DFT results

Ca$_3$Sb$_2$Te$_2$S$_4$ (R$\bar{3}$m) was studied in HSE06 hybrid DFT, where its computed bandgap equals 1.5 eV.